Computed values

- elpasolite LaLiCs2Cl6: RPBE shear modulus (Hill average) 8.26 GPa, Young's modulus (Hill average) 21.60 GPa, elastic constant C11 26.86 GPa, elastic constant C12 14.62 GPa, elastic constant C44 10.10 GPa
- PtOs2B (P-3m1, No. 164): r²SCAN magnetic moment 0.00 μB/atom
- Li2GaAlTe4 (I-4): HSE computed least direct gap 2.95 eV
- Ti2FeKO6 (Amm2, No. 38): r²SCAN computed band gap 2.10 eV